crystal, space group, system, method, result
film of tetragonal CoPt (101) on hexagonal Ru (0001), -, -, r2SCAN+rVV10, work of separation 5.00 J/m²; shortest distance across 2.63 Å; contact potential -0.06 eV
tetragonal Hf1 La2 Rh4 Sn3, No. 115, -, PBEsol, volume 21.2 Å³ per atom
SmCu2In, Fm-3m, "(111) surface, ending in Sm over Cu", r2SCAN, work function 2.40 eV
Cs2CdGeTe4, I-42m, -, MACE-MPA-0 (machine-learned potential), volume 41.7 Å³ per atom
orthorhombic Au10 Ba1 Sb1, No. 47, -, r2SCAN, states at the Fermi level 0.34 per eV per atom
hexagonal C3 N6 Ti2, No. 182, -, r2SCAN, density 2.75 g/cm³; energy above competing phases 202 meV/atom; cohesive energy 6.07 eV/atom
tetragonal Al1 Ca2 Pt7 Si3, No. 119, -, r2SCAN, field gradient Vzz (Ca) -0.74 ×10²¹ V/m²; field gradient's asymmetry (Ca) 0.99; quadrupole coupling size (Ca) 0.729 MHz; highest NQR line (Ca) 0.140 MHz; field gradient Vzz (Al) 0.16 ×10²¹ V/m²; field gradient's asymmetry (Al) 0.00
rhombohedral Ag6 Cl1 F7, No. 146, -, r2SCAN, electron mass (in the ab plane) 2.7 m_e